Computed values

Q: What does r²SCAN give for HgMnGa₄S₈ (P4̄, No. 81)?
A: The total spin moment is 0.00 μB/formula unit.

Q: What does r²SCAN give for YTh₃As₄ (Pm3̄m, No. 221)?
A: The total spin moment is 0.00 μB/formula unit.